DFT results

| crystal | symmetry | theory | states at the Fermi level [per eV per atom] |
|---|---|---|---|
| Ca2Zn3Al | Cm | r²SCAN | 0.38 |
| La6CuAl | I4/mmm | r²SCAN | 1.01 |
| BaZr2N3 | Immm | r²SCAN | 0.28 |
| Hf6TiSb2 | P-62m | r²SCAN | 0.34 |